First-principles data

* cubic AgI [F-43m]: r²SCAN+D4 minimum splitting between the top two valence bands near the VBM 0.00 eV, smallest principal effective mass of holes 0.83 mₑ, maximum eigenvalue of the hole effective-mass tensor 0.83 mₑ, splitting between the top two valence bands at the VBM 0.00 eV
* perovskite CrInO3: r²SCAN+U minimum splitting between the top two valence bands near the VBM 0.04 eV, smallest principal effective mass of holes 2.70 mₑ, maximum eigenvalue of the hole effective-mass tensor 5.19 mₑ, splitting between the top two valence bands at the VBM 0.14 eV, abs(E_c↑ − E_c↓) 0.00 eV, absolute VBM offset between spin channels 0.00 eV
* orthorhombic RhOCl [Pmmn]: r²SCAN+D4 minimum splitting between the top two valence bands near the VBM 0.55 eV, smallest principal effective mass of holes 0.15 mₑ, maximum eigenvalue of the hole effective-mass tensor 2.40 mₑ, splitting between the top two valence bands at the VBM 0.78 eV, conduction-band effective mass ratio in the layer plane (heaviest to lightest direction) 5.0, electron mass m_n* along the lightest direction parallel to the layers 0.34 mₑ
* 2H-WTe2: r²SCAN+D4 minimum splitting between the top two valence bands near the VBM 0.06 eV, smallest principal effective mass of holes 0.53 mₑ, maximum eigenvalue of the hole effective-mass tensor 1.26 mₑ, splitting between the top two valence bands at the VBM 0.22 eV, electron effective mass averaged in the layer plane 0.44 mₑ
* orthorhombic CdHgAsBr [Pmma]: r²SCAN+D4 minimum splitting between the top two valence bands near the VBM 0.00 eV, smallest principal effective mass of holes 0.19 mₑ, maximum eigenvalue of the hole effective-mass tensor 9.37 mₑ, splitting between the top two valence bands at the VBM 0.17 eV, average effective mass of the heavier carrier 0.52 mₑ, e–h directional contrast 6.5
* monoclinic CuLu2LiSe4 [P21/m]: r²SCAN+D4 minimum splitting between the top two valence bands near the VBM 0.04 eV, smallest principal effective mass of holes 0.42 mₑ, maximum eigenvalue of the hole effective-mass tensor 5.35 mₑ, splitting between the top two valence bands at the VBM 0.10 eV, limited conduction-band density-of-states mass 1.27 mₑ
* CuHgSeBr [Pmma]: r²SCAN+D4 minimum splitting between the top two valence bands near the VBM 0.00 eV, smallest principal effective mass of holes 0.92 mₑ, maximum eigenvalue of the hole effective-mass tensor 28.52 mₑ, splitting between the top two valence bands at the VBM 0.15 eV, average in-plane m_h* 1.46 mₑ
* monoclinic BiBr3 [P21/c]: r²SCAN+D4 minimum splitting between the top two valence bands near the VBM 0.00 eV, smallest principal effective mass of holes 2.45 mₑ, maximum eigenvalue of the hole effective-mass tensor 12.11 mₑ, splitting between the top two valence bands at the VBM 0.10 eV, average in-plane m_h* 3.39 mₑ
* NiAl2O4 [Imma]: r²SCAN+U minimum splitting between the top two valence bands near the VBM 0.19 eV, smallest principal effective mass of holes 0.62 mₑ, splitting between the top two valence bands at the VBM 0.39 eV, abs(E_c↑ − E_c↓) 0.00 eV, absolute VBM offset between spin channels 0.00 eV
* NbTe4I [C2/m]: r²SCAN+D4 minimum splitting between the top two valence bands near the VBM 0.32 eV, smallest principal effective mass of holes 0.27 mₑ, maximum eigenvalue of the hole effective-mass tensor 1.68 mₑ, splitting between the top two valence bands at the VBM 0.41 eV, conduction-band effective mass ratio in the layer plane (heaviest to lightest direction) 14.5, electron mass m_n* along the lightest direction parallel to the layers 0.59 mₑ
* monoclinic Ag2CO3 [P21/m]: r²SCAN+D4 minimum splitting between the top two valence bands near the VBM 0.89 eV, smallest principal effective mass of holes 0.82 mₑ, maximum eigenvalue of the hole effective-mass tensor 36.56 mₑ, splitting between the top two valence bands at the VBM 1.39 eV
* 1T-HfSe2 [P-3m1]: r²SCAN+D4 minimum splitting between the top two valence bands near the VBM 0.00 eV, smallest principal effective mass of holes 0.31 mₑ, maximum eigenvalue of the hole effective-mass tensor 1.00 mₑ, splitting between the top two valence bands at the VBM 0.00 eV, electron effective mass averaged in the layer plane 0.39 mₑ
* monoclinic NbSe2Br2 [C2/m]: r²SCAN+D4 minimum splitting between the top two valence bands near the VBM 0.77 eV, smallest principal effective mass of holes 1.01 mₑ, maximum eigenvalue of the hole effective-mass tensor 5.79 mₑ, splitting between the top two valence bands at the VBM 1.04 eV, abs(E_c↑ − E_c↓) 0.00 eV, absolute VBM offset between spin channels 0.00 eV
* monoclinic Mn3Cd2O8 [C2/m]: r²SCAN+U minimum splitting between the top two valence bands near the VBM 0.15 eV, smallest principal effective mass of holes 2.23 mₑ, maximum eigenvalue of the hole effective-mass tensor 8.22 mₑ, splitting between the top two valence bands at the VBM 0.52 eV, abs(E_c↑ − E_c↓) 0.59 eV, absolute VBM offset between spin channels 0.34 eV
* tetragonal Bi2O2ICl [P4mm]: r²SCAN+D4 minimum splitting between the top two valence bands near the VBM 0.55 eV, smallest principal effective mass of holes 0.51 mₑ, splitting between the top two valence bands at the VBM 0.80 eV, average in-plane m_h* 0.51 mₑ
* tetragonal Cd3Se2Br2 [P-4m2]: r²SCAN+D4 minimum splitting between the top two valence bands near the VBM 0.00 eV, smallest principal effective mass of holes 0.79 mₑ, maximum eigenvalue of the hole effective-mass tensor 3.62 mₑ, splitting between the top two valence bands at the VBM 0.00 eV, average in-plane m_h* 0.79 mₑ
* monoclinic Hg2Br [C2/m]: r²SCAN+D4 minimum splitting between the top two valence bands near the VBM 1.92 eV, smallest principal effective mass of holes 0.11 mₑ, maximum eigenvalue of the hole effective-mass tensor 2.21 mₑ, splitting between the top two valence bands at the VBM 2.04 eV, average in-plane m_h* 0.22 mₑ
* tetragonal Zn2SeCl2 [I-4m2]: r²SCAN+D4 minimum splitting between the top two valence bands near the VBM 0.00 eV, smallest principal effective mass of holes 0.60 mₑ, maximum eigenvalue of the hole effective-mass tensor 10.15 mₑ, splitting between the top two valence bands at the VBM 0.00 eV, electron effective mass averaged in the layer plane 0.28 mₑ